Simulation summary

the cadmium iron mercury telluride Cd₂FeHgTe₄ (space group Pmm2) (+2.25% strain applied along the [010] axis) was studied in HISS, where its net magnetic moment μ equals 0.0 μB/atom. Within r2SCAN with the coupling to phonons, MAX-phase Hf₂AlC is found to have a Sommerfeld constant γ from r2SCAN of 3.18 mJ/(mol K²). Within r²SCAN, Sr4InGa3 (space group Pmm2) is found to have a zz component of the In electric-field-gradient tensor in its principal axis system of 4.51 ×10²¹ V/m², an asymmetry parameter of the electric field gradient at In of 0.36, a magnitude of the In quadrupole coupling constant of 84.2 MHz and an In NQR frequency ν_NQR (highest line) of 13.9 MHz. Within a learned potential, on slabs that it relaxed and DFT didn't, Mg3Si2Te6 (space group P-31c) is found to have an average surface energy of the equilibrium crystal shape from slabs relaxed with a machine-learned potential rather than DFT of 0.46 J m-2, a surface area share of the dominant form in the equilibrium morphology (slabs relaxed by ML potential, not DFT) of 41 %, a flatness of the Wulff polyhedron based on surface slabs relaxed only with a machine-learned force field of 1.1, an equilibrium crystal shape (ECS) elongation from MLFF-relaxed slabs without DFT relaxation of 1 and a sphericity Ψ of the Wulff construction from slabs optimized with a machine-learned interatomic potential and not with DFT of 0.94.